crystal	space group	functional	remark	bulk over shear modulus	longitudinal sound speed [km/s]	transverse sound speed [km/s]	mean sound speed [km/s]	Debye temperature [K]	minimum lattice thermal conductivity [W/(m K)]
hexagonal intermetallic Ti₆NiIn₂	P-62m, no. 189	DFT (r2SCAN)	metallic, and in good metals electrons carry most of the heat	2.08	5.51	2.98	3.32	379	0.94
Zr2NiSi	Amm2	DFT (r2SCAN)	metallic, and in good metals electrons carry most of the heat	2.18	6.00	3.20	3.57	410	1.0
TiRh6In5	Cmmm	DFT (r2SCAN)	metallic, and in good metals electrons carry most of the heat	2.66	5.00	2.50	2.81	331	0.87
orthorhombic barium praseodymium indium selenide Ba₂PrInSe₅	Cmc2₁, no. 36	r2SCAN+rVV10	-	1.82	3.49	1.96	2.18	208	0.42
orthorhombic intermetallic YSc₂Ni₂	Cmc2₁, no. 36	DFT (r2SCAN)	metallic, and in good metals electrons carry most of the heat	4.10	4.68	2.01	2.27	250	0.66
tetragonal hafnium niobium oxide HfNbO₄	I4₁md, no. 109	DFT (r2SCAN)	-	2.69	6.77	3.37	3.78	488	1.4
MnPd5Bi	P4/mmm	DFT (r2SCAN)	metallic, and in good metals electrons carry most of the heat	2.90	4.25	2.07	2.32	267	0.70
monoclinic intermetallic Fe₅CoAl₆	P2/m, no. 10	DFT (r2SCAN)	metallic, and in good metals electrons carry most of the heat	1.58	6.28	3.68	4.08	525	1.4
orthorhombic lanthanum rhodium platinum germanide La₃Rh₂Pt₂Ge₄	Immm, no. 71	DFT (r2SCAN)	metallic, and in good metals electrons carry most of the heat	2.58	4.38	2.22	2.49	269	0.65
SrAu2P4	Fddd	DFT (r2SCAN)	-	3.22	3.24	1.52	1.71	181	0.44
hexagonal titanium copper silicide Ti₃Cu₄Si₂	P-62m, no. 189	DFT (r2SCAN)	metallic, and in good metals electrons carry most of the heat	1.84	6.68	3.75	4.17	521	1.4
orthorhombic intermetallic ScCuZn₂	Cmcm, no. 63	DFT (r2SCAN)	metallic, and in good metals electrons carry most of the heat	2.65	4.87	2.44	2.74	327	0.87